r²SCAN run on Sc₂Cr₃Si₄ (P2₁/c) finished: scandium site moment = -0.19 μ_B
r²SCAN run on HfV₂Al₄ (I4/mmm) finished: Hf 5d PDOS per atom integrated over occupied states = 3.2, mean energy of the filled hafnium 5d states measured from the Fermi level = -2.09 eV, V 3d PDOS per atom integrated over occupied states = 4.0, mean energy of the filled vanadium 3d states measured from the Fermi level = -1.69 eV, Al 3p PDOS per atom integrated over occupied states = 2.4, mean energy of the filled aluminum 3p states measured from the Fermi level = -3.36 eV
r²SCAN+rVV10 run on NaSn3SbTe5 (R3m) finished: zz component of the Na electric-field-gradient tensor in its principal axis system = -0.094 ×10²¹ V/m², sodium electric field gradient (EFG) asymmetry parameter = 0.00, abs(CQ) for Na = 0.235 MHz, frequency of the uppermost Na NQR line = 0.118 MHz
r²SCAN run on La₃Pd₂Sn₄ (C2/m) finished: bulk modulus K = 74 GPa
r²SCAN+U run on Ba₂VO₄ (P2₁/c) finished: cell volume per atom = 17.3 Å^3/atom
HSE06 with spin–orbit coupling run on double perovskite Ba2YSbO6 (Fm-3m), electrons finished: maximum power factor per unit relaxation time (PF/τ) at 300 K = 6.9 ×10¹⁰ W/(m K² s), maximum power factor per unit relaxation time (PF/τ) at 600 K = 25 ×10¹⁰ W/(m K² s), maximum power factor per unit relaxation time (PF/τ) at 900 K = 48 ×10¹⁰ W/(m K² s)
r²SCAN run on MgZrCu₄ (F-43m) finished: formation energy = -0.16 eV/atom
r²SCAN run on AgMg₂InS₄ (I-42m) finished: mh* (ab plane) = 1.2 m_e, c-axis hole mass mh,c = 2.6 m_e
r²SCAN run on TaWMo (I4mm) finished: cell volume per atom = 16.4 Å^3/atom
r²SCAN+rVV10 run on C₁₉H₁₃ClO₂ (P2₁) finished: hole effective mass along the b axis = 3.2 m_e, mh at 2° to [100] = 5.3 m_e
r²SCAN+D3(BJ) run on CdI₂ (P-3m1), two-dimensional crystal, layer count 1 finished: cleaving energy = 0.20 J/m2
r²SCAN run on SrThBr₆ (R-3), (0001) biaxial strain, ε = -1% finished: strain-induced change in total energy = 0.433 meV/atom, mean biaxial stress (tension positive) = -0.188 GPa
r²SCAN+rVV10 run on Al(111) on a Ti₆O(0001) substrate, fit 2 finished: ideal work of separation = 4.18 J/m2, d_min (film–substrate) = 2.82 Å, junction contact potential = -0.445 eV
HSE run on PbTi₂SnO₆ (Amm2), -0.5% uniaxial strain parallel to [100] (remark: doubtful) finished: electron effective mass m* = 1.27 m_e
HSE run on BaPtAuAs₂ (P4/nmm), neutral Au monovacancy (V_Au), 30-atom supercell, referenced to the pure elements (remark: doubtful: it includes the strain energy of another functional's geometry) finished: ΔEf = 0.45 eV
r²SCAN+U+rVV10 run on MoOSeCl7 (P-1) finished: average Bader charge of Mo = 2.24 e, average Bader charge of O = -0.70 e, average Bader charge of Se = 1.33 e, average Bader charge of Cl = -0.41 e
r²SCAN+U run on Ag₂Ni₂TeO₆ (C2/m) finished: pressure coefficient of the band gap dE_g/dP = 22.6 meV/GPa, computed derivative of the band gap with respect to ln V = -2.46 eV, computed dE_g^dir/d ln V = -3.06 eV, normalized volume derivative of the magnetic moment, (V/M)(dM/dV) = 0.04, bulk modulus (K) = 109 GPa
r²SCAN+U run on Zn₂Ni₂O₃(O₂) (R-3m) finished: cell volume per atom = 9.5 Å^3/atom
r²SCAN run on Al₂SnO₄F₂ (Pnma) finished: computed bandgap = 3.76 eV
r²SCAN+rVV10 run on ThIr₅(10-10) on a NbP(001) substrate finished: d_min (film–substrate) = 2.38 Å
MACE-MPA-0 (a learned potential that was trained on PBE), at its own relaxed structure and not DFT's run on AuI (P4₂/ncm) finished: formation energy = -0.08 eV/atom [expt.: formation enthalpy = 0.2 kcal/mol (298 K)]
HSE06 with spin–orbit coupling run on K₄I₂O₉ (P6₃/mmc), electron carriers finished: maximum power factor per unit relaxation time (PF/τ) at 300 K = 3.3 ×10¹⁰ W/(m K² s), maximum power factor per unit relaxation time (PF/τ) at 600 K = 7.8 ×10¹⁰ W/(m K² s), maximum power factor per unit relaxation time (PF/τ) at 900 K = 12 ×10¹⁰ W/(m K² s)
r²SCAN run on CaAu3 (P63/mmc) finished: formation energy = -0.57 eV/atom
r²SCAN run on MgPt₆Al₈ (R-3) finished: C11 = 247 GPa, C12 = 106 GPa, C13 = 104 GPa, C33 = 295 GPa, C44 = 79.5 GPa, C14 = -0.3 GPa